PBEsol run on FeCo2Ge2 in Pmma finished: plasma energy (carriers by spin, majority) = 2.6 eV, states at Fermi level (carriers by spin, majority) = 0.42 per eV per atom, electron phonon coupling lambda (carriers by spin, majority) = 0.34, transport electron phonon coupling (carriers by spin, majority) = 0.28, plasma energy (carriers by spin, minority) = 2.3 eV, states at Fermi level (carriers by spin, minority) = 0.46 per eV per atom
PET-MAD-S 1.6 (machine-learned potential) run on ZrVMo2N4 in P3m1 (remark: without LO-TO splitting) finished: top optical phonon = 570 cm-1
r2SCAN run on Zr2VMn3 in R-3m finished: field gradient Vzz (Zr) = -1.78 ×10²¹ V/m², field gradient's asymmetry (Zr) = 0.00, quadrupole coupling size (Zr) = 7.56 MHz, highest NQR line (Zr) = 2.27 MHz, field gradient Vzz (V) = -2.35 ×10²¹ V/m², field gradient's asymmetry (V) = 0.00
r²SCAN+rVV10 run on CsScP2Se7 in C2 finished: quadrupole coupling size (Sc) = 6.15 MHz, highest NQR line (Sc) = 1.26 MHz, field gradient Vzz (P) = 2.59 ×10²¹ V/m², field gradient's asymmetry (P) = 0.13
r2SCAN run on La2Pt4As3P in P-4m2 finished: energy of formation = -1.05 eV/atom
HSE06 run on Sr3La(CN2)2F5 in Cm finished: calculated least direct gap = 5.65 eV, calculated band gap with spin-orbit coupling = 5.46 eV
r2SCAN run on Zr6AuAl in P4/mmm finished: width of hyperbolic range = 0.00 eV, mean interband ε2 from 800 to 2500 nm = 51
r2SCAN run on CePdGa in Pnma finished: log moment slope with log volume = 0.46, hydrostatic bulk modulus = 84.1 GPa
r²SCAN+U run on MgCo4O8 in C2/m finished: field gradient Vzz (Mg) = -0.68 ×10²¹ V/m², field gradient's asymmetry (Mg) = 0.77, quadrupole coupling size (Mg) = 3.25 MHz, highest NQR line (Mg) = 0.893 MHz
r²SCAN+rVV10 with HSE06 band edges run on AgIn3P2Te2 in P-4m2, Ni_In, site 1d at 0 0 0.5, in the growth that favours it most (remark: further charges may be stable) finished: formation energy with Fermi level at valence band top (charge -2) = 2.86 eV, formation energy with Fermi level at valence band top (charge -3) = 4.16 eV
HSE06 run on Ca3AcTi4O12 in Pm finished: calculated band gap = 0.00 eV
LDA run on Ni4PtAl5 in P4/mmm finished: density of states within about 0.2 eV of the Fermi level = 0.398 states/eV per atom